Calculated properties

Crystal, Space group, Method, Remark, ΔHf [eV atom⁻¹]
Ba4SnP4, P42/nmc, r2SCAN+rVV10, -, -1.11
Ge5C3, P-43m, PET-OMat-S (machine-learned potential), -, 0.57
Mn2Rh9Pd, P4/mmm, r2SCAN meta-GGA, -, -0.12
CsCuS6, P-1, DFT (PBE), it relaxed far from the starting structure, -0.33
Ni2ZnP2, C2/m, r2SCAN meta-GGA, -, -0.34
MoSeTe, P-3m1, rev-vdW-DF2, -, -0.42
AgAuGa2Te4, P1, HSE06 hybrid DFT, doubtful: it relaxed to a cell whose proportions differ from the given one's by over 8%, -0.25
BaIr2Zn3, Cmcm, r2SCAN meta-GGA, -, -0.35
LiAc2PtO6, P21/c, r2SCAN meta-GGA, -, -2.48
GdHAt2, P6_3/mmc, r2SCAN+rVV10, -, -1.18
Zr2NiAu3Al2, P3m1, r2SCAN meta-GGA, -, -0.61
HfFeCoH3, C2, DFT (PBEsol), -, -0.25